compound & space group & functional & result \\
\hline
Be2 Cd6 Se5 Te3 & #156 & GGA-PBEsol & volume of the conventional unit cell 439.0 Å³; number of formula units Z 1 \\
K1 P1 Sn1 & #186 & r2SCAN+rVV10 & volume of the unit cell 174.3 Å³; number of formula units Z 2 \\
Ru2NiSi6 & P-3m1 & GGA-PBE & unit-cell volume (9 atoms) 131.9 Å³; volume per atom 14.65 Å³ \\
Ga4AsPN2 & P-42m & GGA-PBEsol & volume of the unit cell (Z = 1) 127.0 Å³; volume per atom 15.88 Å³ \\
Fe1 Ir3 Ni2 & #156 & PET-OMat-S (machine-learned potential) & unit cell volume 77.24 Å³; number of formula units Z 1 \\
Ca3 Cd1 Cr1 O6 & #167 & PBE+U & cell volume V (hexagonal axes) 836.2 Å³; number of formula units Z 6 \\
Ga2 Y1 & #191 & GGA-PBEsol & volume of the unit cell (Z = 1) 60.64 Å³ \\
B2 Si1 Ta1 & #166 & PET-MAD-S 1.6 (machine-learned potential) & volume of the unit cell (hexagonal axes, Z = 3) 132.5 Å³ \\